Computed values

InSnSb (P63mc)
functional: r2SCAN+rVV10
bare intraband plasma frequency ħω_p: 5.11 eV
minimum unscreened ħω_p over polarizations: 4.88 eV
position of the lowest plasmon resonance: 13.44 eV
Q_LSP (−ε′/ε″) at 633 nm: 0.77
solar absorptance of an opaque sample: 29 %
daylight transmission at 10 nm thickness: 13 %

MgV2O6 (magnesium metavanadate) (C2/c, No. 15), (110) surface, terminated by O (out of VO), with V (out of VO) and O beneath
functional: r²SCAN
surface energy σ: 0.40 J/m²

Ba4TiN4 (P-1, No. 2), point defect O_N, Wyckoff position 2i (0.46, 0.18, 0.13), chemical potentials set by the decomposition products
functional: r2SCAN with HSE06 band edges
remark: further charges may be stable
charge-state 0 formation energy (EF at the VB maximum): 0.74 eV

MgFeP (Pnma, No. 62)
functional: r²SCAN
mean Mg Bader volume: 5.5 Å^3
mean Fe Bader volume: 13.2 Å^3
mean P Bader volume: 24.2 Å^3

a-SiO2-La2O3-ZrO2 (14.4 mol% ZrO2 and 11.1 mol% La2O3, balance SiO2)
functional: r2SCAN+rVV10
remark: a learned potential made the glass; this method failed its lab check; its conductivities tend to be low
harmonic Allen-Feldman heat conductivity at 300 K: 0.679 W m-1 K-1
thermal diffusivity D at T = 300 K: 0.354 mm²/s

CdZnGa4O8 (R3m, No. 160)
functional: PET-MAD-S 1.6 (machine-learned potential)
lowest ω_opt(Γ) (< 0 if imaginary): 96.82 cm^-1
average κL at 300 K: 4.621 W m-1 K-1
κ_lat ⊥ c at 300 K: 4.215 W m-1 K-1
κph ∥ c at 300 K: 5.431 W m-1 K-1
direction-averaged lattice contribution to the thermal conductivity at 300 K with every element isotopically pure: 4.657 W m-1 K-1

MgLa4Zn (P4/mmm)
functional: PET-MAD-S 1.6 (machine-learned potential)
lowest ω_opt(Γ) (< 0 if imaginary): 46.70 cm^-1

Cd5Mn(OH)2Cl10 (R-3m, No. 166)
functional: HSE06+D3
magnetization M: 0.25 Bohr magnetons per atom

La4InSnO (Cmcm)
functional: r²SCAN
ωp: 1.94 eV
r.m.s. Fermi speed: 2.30 ×10⁵ m/s
product of electrical resistivity ρ and carrier mean free path λ: 33.6 ×10⁻¹⁶ Ω m²
plasma frequency along the direction where it is lowest: 1.82 eV
highest plasma frequency ωp in any direction: 2.12 eV
best-axis ρλ: 27.6 ×10⁻¹⁶ Ω m²

SiC, Ta migration by the interstitial mechanism, 3C, charge +1
functional: r²SCAN
remark: r2SCAN's barrier changed by -0.30 eV from the smaller supercell to the larger, so it may not be converged in the cell's size; In r2SCAN, at the lowest form, the triplet lies only +0.33 eV from the closed shell before it relaxes, and it has a path only in the smaller cell; this method missed its lab check
migration energy Em for 3D transport: 1.24 eV

La2Te2S (R-3m), +3% biaxial strain in the (0001) plane, other dimensions held
functional: HSE06+D3
calculated minimum direct energy gap: 2.148 eV
mh* (harmonic average over directions): 1.189 mₑ
strain-induced change in total energy: 12.67 meV atom⁻¹
average in-plane stress (σxx + σyy)/2 (tensile > 0): 1.814 GPa

chalcopyrite ZnSiP2 (I-42d)
functional: r²SCAN
Zn 3d orbital occupancy per atom: 10
centroid of the occupied Zn 3d PDOS (E_VBM = 0): -6.78 eV
Si 3p orbital occupancy per atom: 2.4
P 3p orbital occupancy per atom: 4.1
centroid of the occupied P 3p PDOS (E_VBM = 0): -3.16 eV

MgGaSn4 (P21/c, No. 14)
functional: r²SCAN
calculated band-gap energy (incl. SOC): 0.00 eV

Nb6WIr (Amm2, No. 38)
functional: r²SCAN
hyperbolic window width: 0.00 eV
average interband contribution to Im(ε) in the 800–2500 nm range: 68

CoGe2N2S2 (C2/m, No. 12), under 2 GPa pressure
functional: rVV10
mean atomic volume: 13.8 A^3/atom

Sr6Au5P (Immm, No. 71)
functional: r²SCAN
strontium 4d density of states at the Fermi energy per eV per strontium atom: 0.57
gold 5d density of states at the Fermi energy per eV per gold atom: 0.032
phosphorus 3p density of states at the Fermi energy per eV per phosphorus atom: 0.18